triclinic InBiTa<sub>2</sub>O<sub>8</sub> (P-1, triclinic) by HSE06 hybrid DFT -> volume of the unit cell 305.6 Å³, number of atoms in the cell 24
cubic Nb<sub>6</sub>IrNi (Pm-3, cubic) by MACE-MPA-0 (machine-learned potential) -> volume of the unit cell (Z = 1) 135.1 Å³, volume per atom 16.89 Å³
tetragonal TiPtAu (I4mm, tetragonal) by MACE-MPA-0 (machine-learned potential) -> volume of the unit cell 99.17 Å³, number of formula units Z 2
Zn5S3Se2 (R3m) by PET-MAD-S 1.6 (machine-learned potential) -> volume of the unit cell (hexagonal axes, 30 atoms) 624.9 Å³, volume per atom 20.83 Å³
tetragonal Ba<sub>2</sub>Zn<sub>7</sub>Cd (P-4m2, tetragonal) by SevenNet-0 (machine-learned potential) -> volume of the unit cell 235.4 Å³, number of formula units Z 1, volume per atom 23.54 Å³
rhombohedral dipotassium magnesium dicarbonate (R-3m, rhombohedral) by r2SCAN meta-GGA -> volume of the unit cell (hexagonal axes, 33 atoms) 395.3 Å³
monoclinic Ga<sub>2</sub>IBr (C2/m, monoclinic) by DFT-LDA -> volume of the unit cell 523.1 Å³, number of formula units Z 4
tetragonal LB4 (I4<sub>1</sub>cd, tetragonal) by HSEsol -> volume of the unit cell 927.7 Å³, number of atoms in the cell 104
trigonal Ti<sub>4</sub>Si<sub>2</sub>CN (P-3m1, trigonal) by optB86b-vdW -> volume of the unit cell (8 atoms) 100.4 Å³
tetragonal Ba<sub>2</sub>VInAl<sub>2</sub>S<sub>8</sub> (P-42m, tetragonal) by DFT-LDA -> volume of the unit cell (Z = 1) 347.9 Å³
orthorhombic HfTiGe<sub>2</sub>Si<sub>2</sub> (F222, orthorhombic) by PET-OMAD-S (machine-learned potential) -> volume of the unit cell (24 atoms) 376.0 Å³
tetragonal Li<sub>8</sub>Pb (I4/mmm, tetragonal) by r2SCAN meta-GGA -> volume of the unit cell (18 atoms) 361.3 Å³